When CaLu2Te4 (space group P2/m) is calculated with DFT (r2SCAN), the unit cell volume (Z = 1) is 235.5 Å³.
When thallium antimony telluride (space group R-3m) is calculated with DFT (r2SCAN), the unit cell volume (hexagonal axes) is 410.6 Å³ and the number of atoms in the cell is 12.
When Li4BeN2 (space group P63/mmc) is calculated with DFT (r2SCAN), the unit cell volume (Z = 2) is 129.1 Å³.
When ScNi4Li (space group F-43m) is calculated with DFT (r2SCAN), the unit cell volume (24 atoms) is 301.5 Å³ and the volume per atom is 12.56 Å³.